GaCoLiF₆ (P4₂nm) | r2SCAN+U | Curie Weiss temperature: -1.3 K
VMgBiO₅ (P2₁/c), (101̄) slab, terminated by half a layer of O over half a layer of O, O, BiMg, O, V, 2 O, V, O, BiMg, O, 2 O, 2 O and O, from the bulk band edges | HSE06 hybrid DFT | surface electron affinity: 3.25 eV
ordered Ba₀.₅Sr₀.₅CaAg (C2/m), superlattice period 2 + 2 | DFT (PBEsol) | volume: 33.7 Å³ per atom
Fe₂Ba₂O₇ (Fd3̄m) | r2SCAN meta-GGA (remark: doubtful: the cells may be in different spin or electronic states, so their differences needn't come from the stated change) | density of states within about 0.4 eV of the Fermi level: 0.509 states/eV per atom | spin polarisation near the Fermi level: 25.04 % | largest spin moment on one atom: 2.898 μB
K₂BaCuN₆O₁₂ (Fmmm) | r2SCAN meta-GGA | magnetisation: 0.037 T
MgMn2RuC (P4/mmm) | r2SCAN meta-GGA | volume: 13.2 Å³ per atom
Zr3Ru2Cu (P4/mmm) | r2SCAN meta-GGA | electrons per atom (filled shells, Zr 4d): 3.0 | band centre from the Fermi level (filled shells, Zr 4d): -2.57 eV | electrons per atom (filled shells, Ru 4d): 7.4 | band centre from the Fermi level (filled shells, Ru 4d): -2.72 eV | electrons per atom (filled shells, Cu 3d): 9.6 | band centre from the Fermi level (filled shells, Cu 3d): -3.34 eV
CuY₂O₄ (Cmce) | r2SCAN+U | largest atomic moment: 0.57 μB | magnetisation: 0.00 T | lead of parallel spins over the best other order: -157 meV per magnetic atom
AlCrKH₆ (P6̄m2) | HSE06 hybrid DFT | calculated band gap: 1.26 eV
Y₅Lu₁₁O₂₄ (C2) | r2SCAN meta-GGA | volume: 14.2 Å³ per atom
Ga₃CuLa₄ (P4/mmm) | r2SCAN meta-GGA | volume: 26.2 Å³ per atom
Cr₂GaNaO₈ (C2/m), mobile holes (h⁺) | r2SCAN + spin-orbit coupling | Seebeck coefficient at 300 K (doping 1e+18 per cm³): 692 μV/K | Seebeck coefficient at 300 K (doping 1e+19 per cm³): 494 μV/K | Seebeck coefficient at 300 K (doping 1e+20 per cm³): 298 μV/K | Seebeck coefficient at 300 K (doping 1e+21 per cm³): 112 μV/K
a-S₃₃Se₃₁Ge₁₉As₁₇ | r2SCAN+rVV10 (remark: a learned potential made the glass; its conductivities tend to be high) | Cahill-Pohl minimum thermal conductivity at 300 K: 0.29 W/(m K) | Cahill-Pohl minimum thermal conductivity at high temperature: 0.29 W/(m K) | longitudinal speed of sound: 2.34 km/s | transverse speed of sound: 1.28 km/s
NiSc₂La (P4/mmm), (110) slab, 6.9 Å thick film | r2SCAN meta-GGA | density of states within about 0.2 eV of the Fermi level: 1.646 states/eV per atom
PdBaP₂ (Amm2) | r2SCAN+rVV10 | plasma frequency: 3.32 eV | rms Fermi velocity: 4.53 ×10⁵ m/s | resistivity times mean free path: 22.0 ×10⁻¹⁶ Ω m² | lowest plasma frequency: 1.74 eV | highest plasma frequency: 3.90 eV | resistivity times mean free path along best axis: 16.3 ×10⁻¹⁶ Ω m²
InAgGeS₄ (I4̄) | r2SCAN meta-GGA | gap slope with pressure: 60.1 meV/GPa | calculated gap slope with log volume: -2.11 eV | calculated least direct gap slope with log volume: -1.46 eV | hydrostatic bulk modulus: 35.1 GPa